DFT results

[AM05] ordered Cd0.8Zn0.2Se0.2Te0.8 [R3m]: electron effective mass = 0.06 m_e
[r2SCAN] Li3ScP2 [P-3m1]: electron effective mass = 0.43 m_e
[r2SCAN] Ca3SnH2 [Cmcm]: electron effective mass = 0.31 m_e
[r2SCAN] RaNiIO6 [P312]: electron effective mass = 3.00 m_e
[HSE06] KAu2AsO4 [I222]: electron effective mass = 0.50 m_e
[r2SCAN+rVV10] CaLa2Se4 [Cmcm]: electron effective mass = 0.75 m_e
[r2SCAN+rVV10] TlSrNbS4 [P21/m]: electron effective mass = 1.10 m_e
[LDA] C2H2N2O [Pnma] (remark: doubtful): electron effective mass = 4.22 m_e
[r2SCAN] Pb4CdTe2S3 [Immm]: electron effective mass = 0.20 m_e
[r2SCAN] KAgZrF6 [P312]: electron effective mass = 0.76 m_e
[r2SCAN+rVV10] thulium oxide iodide [P4/nmm]: electron effective mass = 2.00 m_e
[GLLB-SC] Zr3GeO8 [I-42m], at 4.5 GPa (remark: doubtful): electron effective mass = 1.36 m_e